Calculated properties

[r2SCAN+rVV10 with HSE06 band edges] Ta (110)/SrF2 (111) stack: Schottky barrier to the conduction band = 2.36 eV
[r2SCAN with HSE06 band edges] ZrGa2 on top of 4H-SiC (000-1) (remark: this method failed its lab check): Schottky barrier to the conduction band = 1.48 eV, Schottky barrier to the valence band = 1.65 eV
[r2SCAN with hybrid band edges] a-Ba0.7La0.3O1.15 gate dielectric on 4H-SiC (remark: a learned potential made the glass; this method failed a lab check: barrier for electrons): conduction band offset ΔEc (positive if lower in 4H-SiC) = -0.491 eV
[r2SCAN+rVV10 with HSE06 band edges] P6/mmm TaB2 (10-11)/P21/m ZrSe3 (001) (remark: this method failed a lab check: a barrier's change between two metals on one substrate): Schottky barrier to the conduction band = 0.23 eV, Schottky barrier to the valence band = 0.71 eV
[r2SCAN+rVV10 with HSE06 band edges] Mg (0001) contact to 1L PtS2 (remark: the sheet didn't stay whole; this method failed a lab check: a barrier's change between two contacts, against spectra): Schottky barrier to the conduction band = 1.263 eV, Schottky barrier to the valence band = 1.387 eV
[r2SCAN+rVV10 with HSE06 band edges] Ir (001)/CuAlO2 (01−12) stack: Schottky barrier to the conduction band = 2.24 eV
[r2SCAN+rVV10 with HSE06 band edges] Im-3m Nb(100) on P-3m1 BaMg2Sb2(10-11), fit 3 (remark: this method failed a lab check: a barrier's change between two metals on one substrate): Schottky barrier to the conduction band = 0.533 eV, Schottky barrier to the valence band = 0.633 eV
[r2SCAN with HSE06 band edges] NiP3 on top of GaN (0001) (remark: this method failed its lab check): Schottky barrier to the conduction band = 0.34 eV, Schottky barrier to the valence band = 2.81 eV
[r2SCAN+rVV10 with HSE06 band edges] Pm-3n V3Sn (100)/Pnma Sb2S3 (100) (remark: this method failed a lab check: a barrier's change between two metals on one substrate): Schottky barrier to the conduction band = 0.71 eV, Schottky barrier to the valence band = 1.08 eV
[r2SCAN+rVV10 with HSE06 band edges] Cmcm TiSi2 (010)/F-43m BeS (110) (remark: this method failed a lab check: a barrier's change between two metals on one substrate): Schottky barrier to the conduction band = 1.50 eV, Schottky barrier to the valence band = 2.58 eV
[r2SCAN with HSE06 band edges] PdPb2 on top of Ge (111) (remark: this method failed its lab check): Schottky barrier to the conduction band = 0.67 eV, Schottky barrier to the valence band = -0.02 eV
[r2SCAN+rVV10 with HSE06 band edges] Cu (001)/BaO (001) stack: Schottky barrier to the conduction band = 1.25 eV